Calculated properties

When a S-on-O antisite defect (S_O) in triclinic Na2Ba2UO2S4 (No. 2) is calculated with r²SCAN with HSE06 band edges, the transition level ε(+2/+1) measured from the VBM is 0.50 eV, the transition level ε(+2/+1) measured down from the CBM is 2.06 eV, the transition level ε(+1/0) measured from the VBM is 0.51 eV and the transition level ε(+1/0) measured down from the CBM is 2.05 eV.

We ran r²SCAN with HSE06 band edges on a substitutional Mg impurity at the Y site (Mg_Y) in YAB (YAl3(BO3)4) (remark: further charges may be stable) and found that its transition level ε(0/-1) measured from the VBM is 1.33 eV and its transition level ε(0/-1) measured down from the CBM is 6.03 eV.

When an O-site vacancy (V_O) in olivine Mg2GeO4 (8d: 0.16, 0.52, 0.27) is calculated with HSE (remark: further charges may be stable), the transition level ε(+2/0) measured from the VBM is 2.54 eV and the transition level ε(+2/0) measured down from the CBM is 2.93 eV.

We ran DD-RSH-CAM on a substitutional C impurity at the P site (C_P) in orthorhombic SrCaZnP2 (No. 36) (Wyckoff site 4a, x = 0, y = 0.17, z = 0.73) (remark: further charges may be stable) and found that its transition level ε(0/-1) measured from the VBM is 0.31 eV and its transition level ε(0/-1) measured down from the CBM is 0.91 eV.

We ran HSE on a N-site vacancy (V_N) in rhombohedral MgZrN2 (No. 166) (remark: further charges may be stable) and found that its transition level ε(+3/+2) measured from the VBM is 0.84 eV, its transition level ε(+3/+2) measured down from the CBM is 1.21 eV, its transition level ε(+2/+1) measured from the VBM is 1.51 eV, its transition level ε(+2/+1) measured down from the CBM is 0.53 eV, its transition level ε(+1/0) measured from the VBM is 2.04 eV and its transition level ε(+1/0) measured down from the CBM is 0.00 eV.

We ran HSE on a substitutional Ta impurity at the Hf site (Ta_Hf) in cotunnite HfO2 and found that its transition level ε(+1/0) measured from the VBM is 4.36 eV, its transition level ε(+1/0) measured down from the CBM is 0.62 eV, its transition level ε(0/-1) measured from the VBM is 4.81 eV and its transition level ε(0/-1) measured down from the CBM is 0.17 eV.

We ran r²SCAN with HSE06 band edges on Be on Al's site in MgAl2TiO6 (R3) (site 3a at 0 0 0.21) and found that its transition level ε(0/-1) measured from the VBM is 1.25 eV and its transition level ε(0/-1) measured down from the CBM is 3.99 eV.

When a Zn-on-Te antisite defect (Zn_Te) in cubic ZnBe3Te4 (No. 215) is calculated with DD-RSH-CAM, the transition level ε(+2/+1) measured from the VBM is 0.81 eV, the transition level ε(+2/+1) measured down from the CBM is 2.20 eV, the transition level ε(+1/0) measured from the VBM is 1.46 eV, the transition level ε(+1/0) measured down from the CBM is 1.54 eV, the transition level ε(0/-1) measured from the VBM is 1.76 eV and the transition level ε(0/-1) measured down from the CBM is 1.25 eV.

We ran HSE on F on Se's site in Cu2In2Se3S (C2) (site 2a at 0 0.77 0) and found that its transition level ε(+1/0) measured from the VBM is 0.88 eV and its transition level ε(+1/0) measured down from the CBM is 0.00 eV.

We ran HSE on S vacancy in KBiS2 (R-3m) (remark: further charges may be stable) and found that its transition level ε(+2/0) measured from the VBM is 1.55 eV and its transition level ε(+2/0) measured down from the CBM is 0.59 eV.

When interstitial Na (Na_i) in glassy La2Hf2O7 (average over sites) is calculated with r²SCAN (remark: the same calculation in HSE06 failed its lab check; a learned potential made the glass), the transition level ε(+1/0) measured from the VBM is 3.71 eV.

When the Nb–Cl complex (Nb_Zr–Cl_O) in monoclinic ZrO2 (No. 14) is calculated with HSE, the transition level ε(0/-1) measured from the VBM is 5.00 eV, the transition level ε(0/-1) measured down from the CBM is 0.21 eV, the transition level ε(-1/-2) measured from the VBM is 5.08 eV and the transition level ε(-1/-2) measured down from the CBM is 0.13 eV.

When a Pt-site vacancy (V_Pt) in orthorhombic ZnPt3O6 (No. 65) (at (0.5, 0, 0) on the 2b Wyckoff position) is calculated with HSE (remark: further charges may be stable), the transition level ε(0/-1) measured from the VBM is 0.05 eV, the transition level ε(0/-1) measured down from the CBM is 1.18 eV, the transition level ε(-1/-2) measured from the VBM is 0.19 eV and the transition level ε(-1/-2) measured down from the CBM is 1.04 eV.

We ran r²SCAN with HSE06 band edges on a Zn-on-W antisite defect (Zn_W) in hexagonal ZnWN2 (No. 194) and found that its transition level ε(-1/-2) measured from the VBM is 0.10 eV and its transition level ε(-1/-2) measured down from the CBM is 0.86 eV.

When a substitutional O impurity at the P site (O_P) in orthorhombic CdSiAsP (No. 24) is calculated with r²SCAN with HSE06 band edges (remark: further charges may be stable), the transition level ε(+1/-1) measured from the VBM is 1.35 eV and the transition level ε(+1/-1) measured down from the CBM is 0.49 eV.

When a N-site vacancy (V_N) in hexagonal Zr2N2Se (No. 194) is calculated with DD-RSH-CAM (remark: further charges may be stable), the transition level ε(+3/+2) measured from the VBM is 0.23 eV, the transition level ε(+3/+2) measured down from the CBM is 0.97 eV, the transition level ε(+2/+1) measured from the VBM is 0.50 eV, the transition level ε(+2/+1) measured down from the CBM is 0.71 eV, the transition level ε(+1/0) measured from the VBM is 1.19 eV and the transition level ε(+1/0) measured down from the CBM is 0.01 eV.

When Gd on Cu's site in chalcopyrite CuAlS2 (I-42d) is calculated with HSE (remark: 4f levels left out), the transition level ε(-1/-2) measured from the VBM is 3.04 eV and the transition level ε(-1/-2) measured down from the CBM is 0.11 eV.

We ran r²SCAN with HSE06 band edges on Ba on Ag's site in BaAgP3O9 (P212121) and found that its transition level ε(+1/-1) measured from the VBM is 3.68 eV.

When a La-site vacancy (V_La) in monoclinic La2Ti2SiO9 (No. 12) (crystallographic site 4i, (x, y, z) = (0.11, 0, 0.69)) is calculated with HSE (remark: further charges may be stable), the transition level ε(+2/-1) measured from the VBM is 1.63 eV, the transition level ε(+2/-1) measured down from the CBM is 2.63 eV, the transition level ε(-1/-3) measured from the VBM is 1.76 eV and the transition level ε(-1/-3) measured down from the CBM is 2.49 eV.

When a substitutional Na impurity at the Mg site (Na_Mg) in orthorhombic Li2MgBr4 (No. 65) is calculated with r²SCAN with HSE06 band edges (remark: further charges may be stable), the transition level ε(0/-1) measured from the VBM is 1.33 eV and the transition level ε(0/-1) measured down from the CBM is 4.47 eV.

When a substitutional N impurity at the O site (N_O) in orthorhombic ordered Sn0.875Ge0.125O2 (No. 71) (Wyckoff position 8l (0, 0.19, 0.38)) is calculated with r²SCAN with HSE06 band edges (remark: further charges may be stable), the transition level ε(0/-1) measured from the VBM is 2.54 eV and the transition level ε(0/-1) measured down from the CBM is 0.29 eV.

When a S-site vacancy (V_S) in cubic Cd3BeS4 (No. 215) is calculated with DD-RSH-CAM, the transition level ε(+2/0) measured from the VBM is 1.61 eV and the transition level ε(+2/0) measured down from the CBM is 1.68 eV.

We ran HSE on a substitutional C impurity at the O site (C_O) in moganite (SiO2) (No. 15) (at (0.21, 0.43, 0.69), Wyckoff 8f) (remark: further charges may be stable) and found that its transition level ε(-1/-2) measured from the VBM is 5.24 eV and its transition level ε(-1/-2) measured down from the CBM is 2.54 eV.

We ran HSE on a substitutional W impurity at the Sb site (W_Sb) in orthorhombic Mg2InSbN4 (No. 31) and found that its transition level ε(+1/0) measured from the VBM is 2.21 eV and its transition level ε(+1/0) measured down from the CBM is 0.03 eV.

When Ga on Sc's site in ScGa3N4 (Cm) is calculated with DD-RSH-CAM, the transition level ε(+1/0) measured from the VBM is 0.30 eV and the transition level ε(+1/0) measured down from the CBM is 3.45 eV.

When a Cu-on-Ga antisite defect (Cu_Ga) in monoclinic Cu2Ga2Se3S (No. 5) is calculated with r²SCAN with HSE06 band edges (remark: further charges may be stable), the transition level ε(0/-2) measured from the VBM is 0.66 eV and the transition level ε(0/-2) measured down from the CBM is 0.88 eV.

We ran HSE on a substitutional vanadium impurity at the Zn site in rhombohedral YZnPO (No. 166) and found that its transition level ε(+1/0) measured from the VBM is 0.70 eV, its transition level ε(+1/0) measured down from the CBM is 1.34 eV, its transition level ε(0/-1) measured from the VBM is 1.47 eV, its transition level ε(0/-1) measured down from the CBM is 0.58 eV, its transition level ε(-1/-2) measured from the VBM is 1.94 eV and its transition level ε(-1/-2) measured down from the CBM is 0.10 eV.

When interstitial O in Mg3TeO6 (R3) is calculated with r²SCAN with HSE06 band edges, the transition level ε(-1/-2) measured from the VBM is 4.46 eV and the transition level ε(-1/-2) measured down from the CBM is 0.58 eV.

When N on S's site in GeSeS (P21/c) is calculated with HSE, the transition level ε(+1/0) measured from the VBM is 0.52 eV, the transition level ε(+1/0) measured down from the CBM is 2.10 eV, the transition level ε(0/-1) measured from the VBM is 0.97 eV and the transition level ε(0/-1) measured down from the CBM is 1.64 eV.

When O on P's site in CaAgP (P-62m) (site 2d at 1/3 2/3 0.5) is calculated with HSE, the transition level ε(+1/0) measured from the VBM is 0.15 eV and the transition level ε(+1/0) measured down from the CBM is 0.00 eV.

We ran DD-RSH-CAM on a P-site vacancy (V_P) in CuPt-ordered InAs0.5P0.5 and found that its transition level ε(+1/0) measured from the VBM is 0.71 eV, its transition level ε(+1/0) measured down from the CBM is 0.16 eV, its transition level ε(0/-1) measured from the VBM is 0.76 eV and its transition level ε(0/-1) measured down from the CBM is 0.11 eV.

We ran DD-RSH-CAM on a Th interstitial (Th_i) in tetragonal ThNI (No. 129) and found that its transition level ε(+4/+3) measured from the VBM is 1.18 eV, its transition level ε(+4/+3) measured down from the CBM is 3.11 eV, its transition level ε(+3/+1) measured from the VBM is 2.27 eV and its transition level ε(+3/+1) measured down from the CBM is 2.02 eV.